First-principles data

Compound  Symmetry  Theory  Result
WMoNiP3  C2/m  r2SCAN meta-GGA  elastic constant (C46) -28.6 GPa
C5H16NO5P  P-1  r2SCAN+rVV10  elastic constant (C44) 8.8 GPa; elastic constant (C55) 4.2 GPa; elastic constant (C66) 3.5 GPa; elastic constant (C14) 1.3 GPa; elastic constant (C15) 0.4 GPa; elastic constant (C16) -0.7 GPa
Li3RuO4  P2/c  r2SCAN meta-GGA  elastic constant (C44) 68.2 GPa; elastic constant (C55) 59.5 GPa; elastic constant (C66) 61.3 GPa; elastic constant (C15) 22.5 GPa; elastic constant (C25) -17.3 GPa; elastic constant (C35) -2.3 GPa
YZrPd4Al2  P-6m2  r2SCAN meta-GGA  elastic constant (C11) 199 GPa; elastic constant (C12) 115 GPa; elastic constant (C13) 92.3 GPa; elastic constant (C33) 186 GPa; elastic constant (C44) 40.3 GPa
HfGa  Cmcm  r2SCAN meta-GGA  elastic constant (C44) 63.7 GPa; elastic constant (C55) 146 GPa; elastic constant (C66) 75.0 GPa
La8Cu2In  C2/m  r2SCAN meta-GGA  elastic constant (C11) 56.0 GPa; elastic constant (C12) 25.6 GPa; elastic constant (C13) 34.4 GPa; elastic constant (C22) 50.8 GPa; elastic constant (C23) 23.6 GPa; elastic constant (C33) 57.0 GPa
C6H4KN3O3S  P2_12_12_1  r2SCAN+rVV10  elastic constant (C11) 37.7 GPa; elastic constant (C12) 13.1 GPa; elastic constant (C13) 17.3 GPa; elastic constant (C22) 31.3 GPa; elastic constant (C23) 8.7 GPa; elastic constant (C33) 47.3 GPa
Ag2Te2Se  P-1  r2SCAN+rVV10  elastic constant (C24) 3.0 GPa; elastic constant (C25) -4.3 GPa; elastic constant (C26) -4.0 GPa; elastic constant (C34) -1.3 GPa; elastic constant (C35) -0.5 GPa; elastic constant (C36) -9.5 GPa
PdSnS4  C2/m  r2SCAN+rVV10  elastic constant (C44) 53.6 GPa; elastic constant (C55) 16.3 GPa; elastic constant (C66) 13.1 GPa; elastic constant (C15) -1.7 GPa; elastic constant (C25) -3.8 GPa; elastic constant (C35) -19.1 GPa
BiGaF6  R-3  r2SCAN meta-GGA  elastic constant (C11) 41.1 GPa; elastic constant (C12) -7.3 GPa; elastic constant (C13) 19.2 GPa; elastic constant (C33) 65.4 GPa; elastic constant (C44) 39.5 GPa; elastic constant (C14) -18.0 GPa
TaVW2  F-43m  r2SCAN meta-GGA  elastic constant (C11) 381 GPa; elastic constant (C12) 193 GPa; elastic constant (C44) 56.2 GPa
monoclinic MnGa2S4  -  r2SCAN meta-GGA  elastic constant (C11) 62.8 GPa; elastic constant (C12) 26.6 GPa; elastic constant (C13) 19.0 GPa; elastic constant (C22) 101 GPa; elastic constant (C23) 34.2 GPa; elastic constant (C33) 113 GPa
Sc2RhAl  P4/mmm  r2SCAN meta-GGA  elastic constant (C11) 132 GPa; elastic constant (C12) 107 GPa; elastic constant (C13) 85.2 GPa; elastic constant (C33) 128 GPa; elastic constant (C44) 65.7 GPa; elastic constant (C66) 74.2 GPa
ordered MgTe0.5Se0.5  Cm  r2SCAN+rVV10  elastic constant (C46) 5.1 GPa
Sc6P2OS3  C2/m  r2SCAN meta-GGA  elastic constant (C11) 204 GPa; elastic constant (C12) 40.5 GPa; elastic constant (C13) 47.2 GPa; elastic constant (C22) 202 GPa; elastic constant (C23) 79.3 GPa; elastic constant (C33) 195 GPa
C14H11BrO2S  P2_1  r2SCAN+rVV10  elastic constant (C46) -0.9 GPa